First-principles data

Within DFT (r2SCAN), intermetallic Y7Ag3 (No. 186) is found to have a cell volume V of 576.4 Å³, a number of formula units Z of 2 and a volume per atom of 28.82 Å³.
Within SevenNet-0 (machine-learned potential), Ba3HfF10 (Pmmm) is found to have a unit cell volume (Z = 1) of 223.6 Å³.
Within DFT (r2SCAN), lithium copper zirconium sulfide (LiCu3ZrS4) (No. 215) is found to have a unit cell volume (Z = 1) of 175.0 Å³.
KNa11Al4F24 (R3) was studied in HSEsol, where its unit cell volume (hexagonal axes, 120 atoms) equals 1445 Å³.
RuCu2Al3 (Fmm2) was studied in DFT-PBE, where its conventional cell volume (Z = 4) equals 337.5 Å³ and its volume per atom equals 14.06 Å³.
lithium scandium zirconium oxide (LiScZr2O6) (No. 146) was studied in SevenNet-0+D3(BJ) (machine-learned potential), where its unit-cell volume (hexagonal axes) equals 361.1 Å³ and its number of atoms in the cell equals 30.
Within DFT-PBEsol, NiCu2 (P-3m1) is found to have a volume of the conventional unit cell (Z = 1) of 32.77 Å³.
GeSiO4 (C2221) was studied in MACE-MPA-0 (machine-learned potential), where its cell volume V equals 376.2 Å³ and its number of formula units Z equals 4.
Within DFT (LDA), C15 Zn2Hf (No. 227) is found to have a cell volume of 357.8 Å³, a number of formula units Z of 8 and a volume per atom of 14.91 Å³.
YI3O9 (No. 14) was studied in DFT (r2SCAN), where its unit cell volume equals 792.0 Å³ and its number of formula units Z equals 4.
orthorhombic silicon diphosphide (No. 55) was studied in r²SCAN+D3(BJ), where its unit cell volume equals 486.8 Å³ and its number of formula units Z equals 8.
LaCo2AlC (Cmcm) was studied in DFT (r2SCAN), where its cell volume V equals 303.0 Å³, its number of atoms in the cell equals 20 and its volume per atom equals 15.15 Å³.
Within DFT (r2SCAN), yttrium iron nickel germanide (Y2FeNiGe4) (No. 38) is found to have a volume of the conventional unit cell (Z = 2) of 283.3 Å³.
barium silver silicide (BaAg2Si2) (No. 139) was studied in DFT-PBEsol, where its unit cell volume (Z = 2) equals 208.6 Å³ and its volume per atom equals 20.86 Å³.
Within rVV10, titanium molybdenum sulfide (TiMoS4) (No. 160) is found to have a cell volume V (hexagonal axes, 18 atoms) of 340.6 Å³.
Within HSEsol, BeCaPH (No. 156) is found to have a cell volume of 52.74 Å³ and a number of formula units Z of 1.
rutile-type cobalt(II) fluoride was studied in B3LYP, where its volume of the conventional unit cell equals 72.24 Å³ and its number of atoms in the cell equals 6.
scandium cobalt germanide (Sc2CoGe2) (No. 12) was studied in DFT (r2SCAN), where its cell volume (Z = 4) equals 339.6 Å³.
Within HISS, intermetallic RePt3 (No. 139) is found to have a volume of the conventional unit cell of 116.8 Å³ and a number of formula units Z of 2.
Within r²SCAN+D3(BJ), BiAlO3 (R-3c) is found to have a unit cell volume (hexagonal axes, 30 atoms) of 319.2 Å³ and a volume per atom of 10.64 Å³.
Within MACE-MPA-0 (machine-learned potential), ordered Pd2Ge0.5Sn0.5 (No. 187) is found to have a cell volume (6 atoms) of 98.53 Å³.
HfBa2S2Se2 (No. 139) was studied in rVV10+SOC, where its cell volume V (14 atoms) equals 409.4 Å³ and its volume per atom equals 29.24 Å³.
Cu4KAsS4 (No. 4) was studied in r²SCAN+D3, where its unit cell volume equals 375.6 Å³, its number of atoms in the cell equals 20 and its volume per atom equals 18.78 Å³.
Within DFT (r2SCAN), TlO3Cl (R3m) is found to have a volume of the conventional unit cell (hexagonal axes) of 253.4 Å³, a number of formula units Z of 3 and a volume per atom of 16.89 Å³.